{"formula": "CaLaMnMoO6", "sg": "Pc", "xc": "r2SCAN+U shifted to the HSE06 gap", "refractive index at 589 nm nearly normal to the ab plane": 2.46, "refractive index at 589 nm in a direction 7° from the a axis": 2.58, "n (E ∥ b, λ = 589 nm)": 2.64}
{"formula": "Cd(NH3)2I2", "sg": "C2/m", "xc": "r2SCAN+rVV10 shifted to the HSE06 gap", "refractive index at 589 nm in a direction 7° from the a axis": 1.87, "n (E ∥ b, λ = 589 nm)": 1.98, "refractive index at 589 nm nearly normal to the ab plane": 1.99}
{"formula": "C₁₀H₉N₃O₂S₂", "sg": "P1̄", "xc": "r2SCAN+rVV10 shifted to the HSE06 gap", "RI at 589 nm (55° from the c axis)": 1.59, "principal refractive index at 589 nm (23° from b)": 2.06, "refractive index at 589 nm in a direction 33° from the a axis": 3.14}
{"formula": "Cs₄Cl₃F", "sg": "Cmmm", "xc": "r2SCAN+rVV10 shifted to the HSE06 gap", "index of refraction along a at a wavelength of 589 nm": 1.60, "n (E ∥ b, λ = 589 nm)": 1.59, "refractive index for 589 nm light polarised parallel to the c-axis": 1.59}
{"formula": "Na₃Yb₂CrO₆", "sg": "C2/m", "xc": "r2SCAN+U shifted to the HSE06 gap", "RI (λ = 589 nm, ⊥ ab plane)": 1.72, "index of refraction along a at a wavelength of 589 nm": 1.83, "n (E ∥ b, λ = 589 nm)": 1.83}
{"formula": "AsS", "sg": "C2/m", "experiment": "AsS (realgar, P21/c): refractive index = 2.684 (at 589 nm, biaxial crystal)", "xc": "r2SCAN+rVV10 shifted to the HSE06 gap", "RI at 589 nm (3° from the c axis)": 2.63, "n (E ∥ b, λ = 589 nm)": 3.20, "n (λ = 589 nm, E nearly ⊥ bc)": 3.37}
{"formula": "C₄H₄Br₂O₄", "sg": "P2₁/c", "xc": "r2SCAN+rVV10 shifted to the HSE06 gap", "n (E ∥ b, λ = 589 nm)": 1.65, "RI at 589 nm (3° from the c axis)": 1.72, "n (λ = 589 nm, E nearly ⊥ bc)": 1.80}
{"formula": "C13H14CuN2O6", "sg": "P-1", "xc": "r2SCAN+rVV10 shifted to the HSE06 gap", "RI at 589 nm (55° from the c axis)": 1.55, "principal refractive index at 589 nm (26° from b)": 2.05, "refractive index at 589 nm in a direction 42° from the a axis": 2.77}
{"formula": "MgB₄", "sg": "Pnma", "xc": "r2SCAN shifted to the HSE06 gap", "index of refraction along a at a wavelength of 589 nm": 3.27, "n (E ∥ b, λ = 589 nm)": 4.00, "refractive index for 589 nm light polarised parallel to the c-axis": 3.21}
{"formula": "Na₃Dy₂(BO₃)₃", "sg": "Amm2", "xc": "r2SCAN shifted to the HSE06 gap", "index of refraction along a at a wavelength of 589 nm": 1.73, "n (E ∥ b, λ = 589 nm)": 1.74, "refractive index for 589 nm light polarised parallel to the c-axis": 1.72}
{"formula": "NaLiSnAs2", "sg": "C2/m", "xc": "r2SCAN+rVV10 shifted to the HSE06 gap", "RI at 589 nm (3° from the c axis)": 3.24, "n (λ = 589 nm, E nearly ⊥ bc)": 3.69, "n (E ∥ b, λ = 589 nm)": 3.80}
{"formula": "Bi₂CdPtO₆", "sg": "R3", "xc": "r2SCAN shifted to the HSE06 gap", "n⊥c (λ = 589 nm)": 2.79, "refractive index for 589 nm light polarised parallel to the c-axis": 2.69}
{"formula": "Tl₃Mn₂PaSe₆", "sg": "C2/m", "xc": "r2SCAN+rVV10 shifted to the HSE06 gap", "refractive index at 589 nm nearly normal to the ab plane": 3.84, "n (E ∥ b, λ = 589 nm)": 3.87, "refractive index at 589 nm in a direction 8° from the a axis": 3.87}
{"formula": "C₅H₆O₂", "sg": "P2₁2₁2₁", "xc": "r2SCAN+rVV10 shifted to the HSE06 gap", "index of refraction along a at a wavelength of 589 nm": 1.68, "n (E ∥ b, λ = 589 nm)": 1.91, "refractive index for 589 nm light polarised parallel to the c-axis": 1.75}
{"formula": "LiCaNpO5", "sg": "C2/c", "xc": "r2SCAN shifted to the HSE06 gap with spin–orbit coupling", "n (E ∥ b, λ = 589 nm)": 2.07, "refractive index at 589 nm in a direction 56° from the a axis": 2.08, "RI at 589 nm (31° from the c axis)": 2.12}
{"formula": "Co2B2O5", "sg": "P-1", "xc": "r2SCAN+U shifted to the HSE06 gap", "refractive index at 589 nm in a direction 33° from the a axis": 1.75, "principal refractive index at 589 nm (39° from b)": 1.81, "RI at 589 nm (46° from the c axis)": 1.84}
{"formula": "NaPb", "sg": "I4₁/acd", "xc": "r2SCAN shifted to the HSE06 gap with spin–orbit coupling", "n⊥c (λ = 589 nm)": 2.97, "refractive index for 589 nm light polarised parallel to the c-axis": 2.59}
{"formula": "Sr₄TaVO₈", "sg": "Cmmm", "xc": "r2SCAN+U shifted to the HSE06 gap", "index of refraction along a at a wavelength of 589 nm": 2.04, "n (E ∥ b, λ = 589 nm)": 2.02, "refractive index for 589 nm light polarised parallel to the c-axis": 2.05}
{"formula": "RbPaBi2", "sg": "R-3m", "xc": "r2SCAN+rVV10 shifted to the HSE06 gap", "n⊥c (λ = 589 nm)": 3.72, "refractive index for 589 nm light polarised parallel to the c-axis": 3.28}
{"formula": "LiCuNiF₆", "sg": "P4₂nm", "xc": "r2SCAN+U shifted to the HSE06 gap", "n⊥c (λ = 589 nm)": 2.09, "refractive index for 589 nm light polarised parallel to the c-axis": 1.99}
{"formula": "CaThSi2O7", "sg": "C2", "xc": "r2SCAN shifted to the HSE06 gap", "RI at 589 nm (8° from the c axis)": 1.70, "n (E ∥ b, λ = 589 nm)": 1.74, "n (λ = 589 nm, E nearly ⊥ bc)": 1.74}
{"formula": "Rb6AlSb3", "sg": "P21/m", "xc": "r2SCAN+rVV10 shifted to the HSE06 gap", "refractive index at 589 nm nearly normal to the ab plane": 2.60, "n (E ∥ b, λ = 589 nm)": 2.76, "refractive index at 589 nm in a direction 7° from the a axis": 3.04}
{"formula": "Ba2HfSe3S", "sg": "Immm", "xc": "r2SCAN+rVV10 shifted to the HSE06 gap", "index of refraction along a at a wavelength of 589 nm": 2.92, "n (E ∥ b, λ = 589 nm)": 3.01, "refractive index for 589 nm light polarised parallel to the c-axis": 2.94}
{"formula": "C₁₈H₂₆K₂N₂O₄S₄", "sg": "P1̄", "xc": "r2SCAN+rVV10 shifted to the HSE06 gap", "principal refractive index at 589 nm (51° from b)": 1.77, "RI at 589 nm (31° from the c axis)": 1.80, "refractive index at 589 nm in a direction 28° from the a axis": 1.94}